r2SCAN, with faces that a learned potential relaxed and DFT didn't run on CaBiO2Cl (P21/m) finished: E_form of a 5 nm particle from MLFF-relaxed slabs not re-relaxed in DFT = -2.143 eV per atom